Calculated properties

crystal & symmetry & functional & result \\
\hline
AuBaPb3 & I4mm & LDA & cell volume V 299.8 Å³; number of atoms in the cell 10; volume per atom 29.98 Å³ \\
CaLa & P-3m1 & r2SCAN+SOC & unit cell volume 163.2 Å³; number of atoms in the cell 4 \\
InAl3As3Sb & P3m1 & PET-OMat-S (machine-learned potential) & conventional cell volume 213.1 Å³; number of formula units Z 1; volume per atom 26.63 Å³ \\
Ba4Pd4Li3AuZn4 & R3m & PBEsol & cell volume (hexagonal axes, Z = 3) 1130 Å³ \\
GeHf2O8Zr & P-4m2 & PBEsol & unit cell volume 128.6 Å³; number of atoms in the cell 12 \\
TeZn & - & r2SCAN+rVV10 & unit cell volume (8 atoms) 225.7 Å³ \\
Pt4GaGe & P4/mmm & HSE12s+SOC & unit cell volume (Z = 1) 97.14 Å³ \\
Na3NbSe4 & I-43m & PET-OMat-S (machine-learned potential) & volume of the unit cell 426.7 Å³; number of formula units Z 2; volume per atom 26.67 Å³ \\